Calculations on Cu₄Nb₃WO₁₂ (Cm) with r2SCAN yield a volume of the conventional unit cell (40 atoms) of 576.0 Å³.